Simulation summary

MACE-MPA-0 (machine-learned potential) run on Ti₃C₂ in R3̄m, #166 finished: volume of the conventional unit cell (hexagonal axes) = 184.5 Å³, number of atoms in the cell = 15
MACE-MPA-0 (machine-learned potential) run on PbCu₂O₃ in Cmmm, #65 finished: unit cell volume (12 atoms) = 171.2 Å³
HSEsol run on D022 TaAl₃ finished: unit cell volume (8 atoms) = 123.5 Å³
GGA-PBEsol run on WMn₂Ge in P4/mmm, #123 finished: unit cell volume (Z = 1) = 49.66 Å³, volume per atom = 12.42 Å³